Simulation summary

Calculations on the (111) surface plane of Gd3Ni6In2 (Im-3m, #229) with r²SCAN (remark: perhaps lowered by a distortion) yield a surface energy per unit area of 1.29 J m-2.

With r²SCAN, we obtain for the (121) surface plane of Cs3W2N5 (I4_1, #80) (remark: may be polar) a surface energy per unit area of 0.73 J m-2.

Calculations on the (0001) surface of Sc16O15 (R-3m) (ending in half a plane of O over 4 Sc) with r²SCAN yield a surface energy per unit area of 1.32 J m-2.

Calculations on the (111) surface plane of Ti2Ru4SnSi (P4/mmm, #123) with r²SCAN yield a surface energy per unit area of 2.56 J m-2.

With r²SCAN+rVV10, we obtain for the (010) surface of CsSCN (Pnma) a surface energy per unit area of 0.19 J m-2.

Calculations on the (10-14) surface plane of GeSbTe3 (R-3, #148) (outermost layer Te, subsurface Ge) with r²SCAN+rVV10 yield a surface energy per unit area of 0.39 J m-2.

Calculations on the (001) surface plane of Mg3N2 (C2/m, #12) with r²SCAN yield a surface energy per unit area of 1.06 J m-2.

Calculations on the (0001) surface plane of ScSiTe3 (R-3, #148) with r²SCAN+rVV10 yield a surface energy per unit area of 0.14 J m-2.